We ran HSE06 on the (101) surface of Mn3Nb(PO4)4 in P1 (ending in 2 O over O, from the bulk band edges) and found that its surface ionisation energy is 7.75 eV.

When the (01-15) rhombohedral ordered Sn<sub>0.125</sub>Ge<sub>0.875</sub>Te surface in R3m (top layer 4 Ge, then 4 Te, from the bulk band edges) is calculated with HSE06, the surface ionisation energy is 4.38 eV.

We ran TASK on a sheet of monoclinic AuNbS<sub>3</sub> in P2<sub>1</sub>/m (thickness 1 layer) and found that its surface ionisation energy is 5.74 eV.

We ran PBEsol on the (110) tetragonal ordered Sr<sub>0.8</sub>Ca<sub>0.2</sub>O surface in I4/m (film 16.9 angstroms in thickness) and found that its surface ionisation energy is 3.46 eV.

We ran HLE17 on a (10-10) film of Na<sub>3</sub>Ba<sub>3</sub>As<sub>2</sub>Bi (ca. 7 Å thick, in the ordered crystal's own setting, outermost Ba sites occupied by Ca) and found that its ionisation energy is 3.43 eV.

We ran HISS on the (11-20) hexagonal ZnMoN<sub>2</sub> surface in P6<sub>3</sub>/mmc (film 7.2 angstroms in thickness) and found that its surface ionisation energy is 4.47 eV.

We ran HSE06 on the (100) surface of Al4Sb3As in P-43m (ending in half a plane of Sb over 2 Al, from the bulk band edges) and found that its surface ionisation energy is 5.45 eV.

We ran HSE06 on the (0001) surface of CaCO3 in P321 (ending in half a plane of Ca over CO3, from the bulk band edges) and found that its surface ionisation energy is 6.73 eV.

When the (10-11) rhombohedral La<sub>3</sub>RhO<sub>6</sub> surface in R-3 (top layer a half-occupied layer of Rh, then 2 O, from the bulk band edges) is calculated with r2SCAN, the surface ionisation energy is 4.48 eV.

We ran HSE06 on the (110) orthorhombic La<sub>3</sub>MoO<sub>7</sub> surface in Cmcm (top layer a half-occupied layer of O, then 2 O and La, from the bulk band edges) and found that its surface ionisation energy is 4.61 eV.

We ran r²SCAN+rVV10 on the (010) orthorhombic K<sub>2</sub>PdP<sub>2</sub> surface in Cmcm (top layer K, then 2 P, from the bulk band edges) (remark: The ionisation energy lies outside the usual range, so it may be wrong) and found that its surface ionisation energy is 1.73 eV.

We ran HSE06 on the (100) monoclinic Ba<sub>3</sub>Y<sub>2</sub>Cu<sub>2</sub>PtO<sub>10</sub> surface in C2/m (top layer YO<sub>2</sub>, then O, from the bulk band edges) and found that its surface ionisation energy is 4.47 eV.

When the (001) tetragonal Hf<sub>2</sub>Pt<sub>2</sub>InSb surface in I-42d (top layer 2 Pt, then Hf<sub>2</sub>InSb, from the bulk band edges) is calculated with HSE06, the surface ionisation energy is 4.95 eV.

We ran HSE06 on the (010) surface of Na2CuF4 in P21/c (ending in F over Na, from the bulk band edges) and found that its surface ionisation energy is 7.30 eV.

When the (100) tetragonal TlInF<sub>3</sub> surface in I4/mmm (film 6.5 angstroms in thickness) is calculated with vdW-DF2, the surface ionisation energy is 5.51 eV.

We ran r²SCAN+U on the (001) surface of AgNiF3 in Cmcm (ending in AgF over F, from the bulk band edges) and found that its surface ionisation energy is 6.42 eV.